Calculated properties

We ran DFT-r2SCAN on tetragonal Al2 Ga1 Sr1 Zn1 [I4mm, tetragonal] and found that its ⟨ε_2^inter⟩ (800–2500 nm) is 19.
When monoclinic As2 Te6 Ti1 [C2/m, monoclinic] is calculated with r2SCAN+rVV10, the ⟨ε_2^inter⟩ (800–2500 nm) is 30.
When Nb2Mo4Si5 [Ibam] is calculated with DFT-r2SCAN, the ⟨ε_2^inter⟩ (800–2500 nm) is 44.
We ran DFT-r2SCAN on tetragonal Au1 Cu2 Pd5 [I4/mmm, tetragonal] and found that its ⟨ε_2^inter⟩ (800–2500 nm) is 33.
When tetragonal Ba2 Bi1 Ge3 Zn4 [P4̄m2, tetragonal] is calculated with DFT-r2SCAN, the ⟨ε_2^inter⟩ (800–2500 nm) is 14.
When monoclinic Ca4 Ir8 P7 [P2₁/m, monoclinic] is calculated with DFT-r2SCAN, the ⟨ε_2^inter⟩ (800–2500 nm) is 25.
We ran DFT-r2SCAN on LaRuGa5 [P4/mmm] and found that its ⟨ε_2^inter⟩ (800–2500 nm) is 33.
When orthorhombic Eu5 O7 S6 V3 [Pmmn, orthorhombic] is calculated with DFT-r2SCAN, the ⟨ε_2^inter⟩ (800–2500 nm) is 3.3.
When hexagonal C1 Nb1 Sc1 Sn1 [P6₃mc, hexagonal] is calculated with DFT-r2SCAN, the ⟨ε_2^inter⟩ (800–2500 nm) is 23.
When orthorhombic Ac1 Cd1 Si1 [Imma, orthorhombic] is calculated with DFT-r2SCAN, the ⟨ε_2^inter⟩ (800–2500 nm) is 23.
When rhombohedral Al7 Au3 Nd1 [R3̄c, rhombohedral] is calculated with DFT-r2SCAN, the ⟨ε_2^inter⟩ (800–2500 nm) is 26.
We ran DFT-r2SCAN on orthorhombic triiron nitride (Fe₃N) [C222₁, orthorhombic] and found that its ⟨ε_2^inter⟩ (800–2500 nm) is 37.
We ran DFT-r2SCAN on monoclinic Au1 Pd1 Pt1 [C2/m, monoclinic] and found that its ⟨ε_2^inter⟩ (800–2500 nm) is 71.